Calculated properties

At the PBEsol+DMFT level, C2 Hf2 V1 [R-3m, no. 166] shows a Sommerfeld coefficient γ of 7.695 mJ/(mol K²).